TiZnGa₂ (P4/mmm) / DFT-r2SCAN / mean interband ε2 from 800 to 2500 nm: 13